With WC, we obtain for Mg3Ba3Sb2AsH3 (R3, #146) a conduction-band effective mass of 0.28 m0.
With DFT (LDA), we obtain for ZrAg2K2S4 (C222, #21) a conduction-band effective mass of 0.37 m0.
Calculations on MoMgLa2O6 (P21/c, #14) with r2SCAN+U yield a conduction-band effective mass of 26.00 m0.
Calculations on TaCuLi2Se2S2 (Fmm2, #42) with DFT-HSE06 yield a conduction-band effective mass of 0.58 m0.
Calculations on GaBNAs (P-6m2, #187) with r2SCAN+D3(BJ) yield a conduction-band effective mass of 0.10 m0.
With GLLB-SC, we obtain for CdBa2N2 (I4/mmm, #139) (+1% strain along [110], no Poisson relaxation) (remark: doubtful) a conduction-band effective mass of 0.67 m0.
Calculations on Ru2O5 (C2/c, #15) with DFT-HSE06 yield a conduction-band effective mass of 0.58 m0.
Calculations on TaK2RbSe4 (I-42m, #121) with r2SCAN+rVV10 yield a conduction-band effective mass of 1.00 m0.
With DFT-r2SCAN, we obtain for OsUBa2O8 (P-1, #2) a conduction-band effective mass of 5.80 m0.
Calculations on PtMgO3 (R3c, #161) with DFT-r2SCAN yield a conduction-band effective mass of 1.71 m0.
With HISS, we obtain for C6H4BCl3N2Se (C2/m) (at 4.5 GPa) a conduction-band effective mass of 1.92 m0.
With r2SCAN+rVV10, we obtain for trigonal Mo2ZrO8 (P-31c, #163) a conduction-band effective mass of 1.00 m0.